Computed values

formula  symmetry  functional  mass density [g/cm3]  mean nearest-neighbor separation [angstrom]  a [angstrom]  lattice parameter c [angstrom]  average distance from the Ti site to its 11 nearest neighbors [angstrom]
Ti3Ir3Ge2Si  P-62m, no. 189  r²SCAN  11.05  2.538  6.407  3.777  2.837